formula	space group	case	theory	BSE binding energy of the lowest singlet exciton [eV]	energy of the first bright exciton relative to the lowest singlet exciton [meV]	E(first non-dark singlet) − E(S_1) [meV]	first bright exciton's total oscillator strength [per nm³]	lowest bright exciton oscillator strength for optimally polarised light [per nm³]	singlet–triplet exchange splitting of the lowest exciton [meV]
cubic yttrium indium oxide (Y3InO6)	Ia-3	gap: G0W0	the Bethe-Salpeter equation (on r²SCAN's bands)	0.337	0.000	0.000	0.487	0.5	16.1
CsScP2Se6	P312	gap: G0W0	the Bethe-Salpeter equation (on r²SCAN's bands)	0.688	96	96	1.22	1.8	154.5
monoclinic potassium thallium fluoride (K3TlF6)	P21/c	gap: G0W0	the Bethe-Salpeter equation (on r²SCAN's bands)	2.385	461	257	0.51	1.5	1138.7